Computed values

| Crystal | Symmetry | Theory | Result |
|---|---|---|---|
| GaMgRh2 | P4/mmm, no. 123 | r²SCAN | states at the Fermi level per eV per atom of its element (Rh 4d) 0.37; states at the Fermi level per eV per atom of its element (Ga 4s) 0.018; states at the Fermi level per eV per atom of its element (Ga 4p) 0.15 |
| Au2Ga8Ni3 | Cmmm, no. 65 | r²SCAN | states at the Fermi level per eV per atom of its element (Ni 3d) 0.46; states at the Fermi level per eV per atom of its element (Au 5d) 0.074; states at the Fermi level per eV per atom of its element (Ga 4s) 0.067; states at the Fermi level per eV per atom of its element (Ga 4p) 0.25 |
| Y2Fe2B2C | C2/m | r²SCAN | states at the Fermi level per eV per atom of its element (Y 4d) 0.33; states at the Fermi level per eV per atom of its element (Fe 3d) 0.54; states at the Fermi level per eV per atom of its element (B 2p) 0.12; states at the Fermi level per eV per atom of its element (C 2p) 0.12 |
| Al4Au2Y | Pnma, no. 62 | r²SCAN | states at the Fermi level per eV per atom of its element (Y 4d) 0.46; states at the Fermi level per eV per atom of its element (Au 5d) 0.040; states at the Fermi level per eV per atom of its element (Al 3p) 0.18 |
| GaIrSc2 | Fm-3m, no. 225 | r²SCAN | states at the Fermi level per eV per atom of its element (Sc 3d) 0.43; states at the Fermi level per eV per atom of its element (Ir 5d) 0.39; states at the Fermi level per eV per atom of its element (Ga 4s) 0.049; states at the Fermi level per eV per atom of its element (Ga 4p) 0.26 |
| Ge4La3Zn2 | C2/m, no. 12 | r²SCAN | states at the Fermi level per eV per atom of its element (La 5d) 0.71; states at the Fermi level per eV per atom of its element (La 4f) 0.077; states at the Fermi level per eV per atom of its element (Zn 3d) 0.009; states at the Fermi level per eV per atom of its element (Ge 4s) 0.025; states at the Fermi level per eV per atom of its element (Ge 4p) 0.11 |
| PdRu2Zn9 | P4/mmm, no. 123 | r²SCAN | states at the Fermi level per eV per atom of its element (Ru 4d) 1.19; states at the Fermi level per eV per atom of its element (Pd 4d) 0.35; states at the Fermi level per eV per atom of its element (Zn 3d) 0.015 |
| Au4In3Sr2 | Cmce, no. 64 | r²SCAN | states at the Fermi level per eV per atom of its element (Sr 4d) 0.37; states at the Fermi level per eV per atom of its element (Au 5d) 0.060; states at the Fermi level per eV per atom of its element (In 5s) 0.063; states at the Fermi level per eV per atom of its element (In 5p) 0.47 |
| Au14MnSb | Amm2, no. 38 | r²SCAN | states at the Fermi level per eV per atom of its element (Mn 3d) 0.31; states at the Fermi level per eV per atom of its element (Au 5d) 0.082; states at the Fermi level per eV per atom of its element (Sb 5s) 0.049; states at the Fermi level per eV per atom of its element (Sb 5p) 0.38 |
| HfN5Zr5 | C2/m, no. 12 | r²SCAN | states at the Fermi level per eV per atom of its element (Hf 5d) 0.26; states at the Fermi level per eV per atom of its element (Zr 4d) 0.68; states at the Fermi level per eV per atom of its element (N 2p) 0.10 |
| Mo14VW | Cmmm, no. 65 | r²SCAN | states at the Fermi level per eV per atom of its element (V 3d) 0.59; states at the Fermi level per eV per atom of its element (W 5d) 0.31; states at the Fermi level per eV per atom of its element (Mo 4d) 0.43 |
| AlCu5Pt4 | P-1, no. 2 | r²SCAN | states at the Fermi level per eV per atom of its element (Pt 5d) 0.35; states at the Fermi level per eV per atom of its element (Cu 3d) 0.16; states at the Fermi level per eV per atom of its element (Al 3p) 0.25 |
| CIU | C2/m, no. 12 | r2SCAN+rVV10 | states at the Fermi level per eV per atom of its element (U 6d) 0.12; states at the Fermi level per eV per atom of its element (U 5f) 0.70; states at the Fermi level per eV per atom of its element (C 2p) 0.025; states at the Fermi level per eV per atom of its element (I 5p) 0.019 |
| Bi2Hf4Ir | I4/mcm, no. 140 | r²SCAN | states at the Fermi level per eV per atom of its element (Hf 5d) 0.52; states at the Fermi level per eV per atom of its element (Ir 5d) 0.24; states at the Fermi level per eV per atom of its element (Bi 6s) 0.004; states at the Fermi level per eV per atom of its element (Bi 6p) 0.049 |
| Ba2S8U3 | C2/m, no. 12 | r2SCAN+rVV10 | states at the Fermi level per eV per atom of its element (Ba 5d) 0.019; states at the Fermi level per eV per atom of its element (U 6d) 0.11; states at the Fermi level per eV per atom of its element (U 5f) 1.11; states at the Fermi level per eV per atom of its element (S 3p) 0.030 |
| Ag2CoY8 | Cm, no. 8 | r²SCAN | states at the Fermi level per eV per atom of its element (Y 4d) 0.82; states at the Fermi level per eV per atom of its element (Co 3d) 0.45; states at the Fermi level per eV per atom of its element (Ag 4d) 0.059 |
| Al3Ga2SnSr5 | P-6m2, no. 187 | r²SCAN | states at the Fermi level per eV per atom of its element (Sr 4d) 0.31; states at the Fermi level per eV per atom of its element (Ga 4s) 0.028; states at the Fermi level per eV per atom of its element (Ga 4p) 0.46; states at the Fermi level per eV per atom of its element (Al 3p) 0.28; states at the Fermi level per eV per atom of its element (Sn 5s) 0.008; states at the Fermi level per eV per atom of its element (Sn 5p) 0.38 |
| BiPd8Si2 | C2/m, no. 12 | r²SCAN | states at the Fermi level per eV per atom of its element (Pd 4d) 0.26; states at the Fermi level per eV per atom of its element (Si 3p) 0.37; states at the Fermi level per eV per atom of its element (Bi 6s) 0.078; states at the Fermi level per eV per atom of its element (Bi 6p) 0.47 |
| CrCs2LiS4 | Fddd, no. 70 | r2SCAN+rVV10 | states at the Fermi level per eV per atom of its element (Cr 3d) 1.75; states at the Fermi level per eV per atom of its element (S 3p) 0.48 |
| CrCu2RbS4 | Ama2, no. 40 | r²SCAN | states at the Fermi level per eV per atom of its element (Cu 3d) 0.20; states at the Fermi level per eV per atom of its element (Cr 3d) 1.01; states at the Fermi level per eV per atom of its element (S 3p) 0.24 |
| La3SrZn4 | P4/mmm, no. 123 | r²SCAN | states at the Fermi level per eV per atom of its element (Sr 4d) 0.58; states at the Fermi level per eV per atom of its element (La 5d) 1.10; states at the Fermi level per eV per atom of its element (La 4f) 0.13; states at the Fermi level per eV per atom of its element (Zn 3d) 0.012 |
| AsCaPd | P63/mmc, no. 194 | r²SCAN | states at the Fermi level per eV per atom of its element (Ca 3d) 0.36; states at the Fermi level per eV per atom of its element (Pd 4d) 0.72; states at the Fermi level per eV per atom of its element (As 4s) 0.018; states at the Fermi level per eV per atom of its element (As 4p) 1.12 |
| CoFeIr | I4mm, no. 107 | r²SCAN | states at the Fermi level per eV per atom of its element (Fe 3d) 0.26; states at the Fermi level per eV per atom of its element (Co 3d) 0.55; states at the Fermi level per eV per atom of its element (Ir 5d) 0.56 |
| As3Ni2Pd4 | Amm2, no. 38 | r²SCAN | states at the Fermi level per eV per atom of its element (Ni 3d) 0.76; states at the Fermi level per eV per atom of its element (Pd 4d) 0.41; states at the Fermi level per eV per atom of its element (As 4s) 0.13; states at the Fermi level per eV per atom of its element (As 4p) 0.50 |